DFT results

Q: What does PBE+D3(BJ) give for 3R-tungsten disulphide [R3m] (uniaxial strain ∥ [11-20]: +0.8%)?
A: The ε_s is 12.

Task: estimate the DFT (r2SCAN) result for orthorhombic intermetallic Dy2Ni2Sn [Immm].
Answer: mean atomic volume 20 A^3/atom